[DFT-r2SCAN] LaZnSi2 [I4_1/amd, tetragonal]: volume = 20 Å³/atom
[r2SCAN+rVV10] tellurite (TeO2), (610)-oriented surface: surface energy = 0.3 J/m^2